First-principles data

With r2SCAN+U and HSE06, we obtain for MgGaVO4 in P4122 a frequency of the highest polar LO mode of 771 1/cm.

Calculations on hexagonal MnInO3 in P63cm with r2SCAN+U and HSE06 yield a frequency of the highest polar LO mode of 738 1/cm.

With DFT (r2SCAN), we obtain for Ag1 F5 Sn1 in C2/c (remark: has imaginary modes) a frequency of the highest polar LO mode of 652 1/cm.

Calculations on Ba1 Cu2 P2 S6 in P-1 with DFT (r2SCAN) yield a frequency of the highest polar LO mode of 589 1/cm.